{"compound": "AgMgNiF6", "space_group": "C2/c", "system": "(011) surface, ending in F over 2 F, from the bulk band edges", "method": "r²SCAN+U", "surface ionization energy [eV]": 7.63}
{"compound": "Cu2GaBS4(110) slab", "space_group": "Pna21, orthorhombic", "method": "r²SCAN", "surface ionization energy [eV]": 5.22}
{"compound": "SiSbTe3", "space_group": "R-3, rhombohedral", "system": "2D sheet, 4 layers thick", "method": "HSE06+D3", "surface ionization energy [eV]": 4.96}
{"compound": "Be2PoTe(010) slab", "space_group": "Pna21, orthorhombic", "method": "r²SCAN+rVV10", "surface ionization energy [eV]": 5.15}
{"compound": "K2HgSnS4(110) slab", "space_group": "I-42m, tetragonal", "method": "r²SCAN", "surface ionization energy [eV]": 3.99}
{"compound": "ZnGaF3", "space_group": "R-3c", "system": "(11-20) surface", "method": "r²SCAN", "surface ionization energy [eV]": 7.32}
{"compound": "SnAs", "space_group": "C2/m", "system": "(20-1) surface", "method": "r²SCAN", "surface ionization energy [eV]": 5.17}
{"compound": "Cu2ZnSnO4", "space_group": "C2/m", "system": "(111) surface", "method": "r²SCAN", "surface ionization energy [eV]": 4.94}
{"compound": "ordered SiSe0.5S1.5(20-1) slab", "space_group": "Cm, monoclinic", "system": "top layer S, then Se, from the bulk band edges", "method": "r²SCAN+rVV10", "surface ionization energy [eV]": 6.19}
{"compound": "Na4Ga3Ge3O12Br sodalite(211) slab", "system": "top layer O (out of NaGaGeO2), then a half-occupied layer of Na, a half-occupied layer of O and GaGe, from the bulk band edges", "method": "HSE", "surface ionization energy [eV]": 8.42}
{"compound": "K2SCl6(110) slab", "space_group": "C2/m, monoclinic", "system": "11.1-Å-thick slab", "method": "r²SCAN+D3(BJ)", "surface ionization energy [eV]": 6.59}
{"compound": "cubic strontium manganite(211) slab", "system": "top layer a half-occupied layer of O, then SrMnO, from the bulk band edges", "method": "r²SCAN+U", "surface ionization energy [eV]": 5.99}
{"compound": "MgMn2F6(0001) slab", "space_group": "R-3, rhombohedral", "system": "10.1-Å-thick slab", "method": "LDA+U", "surface ionization energy [eV]": 7.58}
{"compound": "Cu2InGaSe2Te2", "space_group": "C2", "system": "(100) surface, 5.9 Å film", "method": "r²SCAN", "surface ionization energy [eV]": 4.92}
{"compound": "Zn3Mn3O8(11-1) slab", "space_group": "C2/m, monoclinic", "system": "top layer Zn, then 2 O, from the bulk band edges", "method": "r²SCAN", "surface ionization energy [eV]": 4.18}
{"compound": "RuP3(100) slab", "space_group": "P-1, triclinic", "system": "top layer P, then 2 P, from the bulk band edges", "method": "HSE", "surface ionization energy [eV]": 5.65}
{"compound": "ordered In0.6Ga0.4P0.4Sb0.6(11-20) slab", "space_group": "R3m, rhombohedral", "system": "8.6-Å-thick slab", "method": "LDA", "surface ionization energy [eV]": 4.88}
{"compound": "ordered Mg0.75Hg0.25S(100) slab", "space_group": "Pmn21, orthorhombic", "system": "top layer Mg2S2, then MgHgS2, from the bulk band edges", "method": "r²SCAN", "surface ionization energy [eV]": 6.51}
{"compound": "Ca5Ga2Sb6(110) slab", "space_group": "Pbam, orthorhombic", "system": "top layer Ga, then Sb, from the bulk band edges", "method": "r²SCAN+rVV10", "surface ionization energy [eV]": 4.53}
{"compound": "beta-osmium tetraphosphide(001) slab", "system": "11.7-Å-thick slab", "method": "r²SCAN", "surface ionization energy [eV]": 5.20}
{"compound": "SrCa2SnTe4(10-1) slab", "space_group": "P2/m, monoclinic", "system": "top layer SrCaTe2, then CaSnTe2, from the bulk band edges", "method": "HSE", "surface ionization energy [eV]": 4.33}
{"compound": "La3Si6N11(100) slab", "space_group": "P4bm, tetragonal", "system": "top layer N, then Si, from the bulk band edges", "method": "HSE", "surface ionization energy [eV]": 5.26}
{"compound": "ordered Ge0.25Si0.75(001) slab", "space_group": "P-4m2, tetragonal", "system": "top layer Si, then Si and Si, from the bulk band edges", "method": "HSE", "surface ionization energy [eV]": 5.20}
{"compound": "Ba4In6O13", "space_group": "Iba2", "system": "(130) surface, ending in O over InO, O and Ba, from the bulk band edges", "method": "r²SCAN", "surface ionization energy [eV]": 4.74}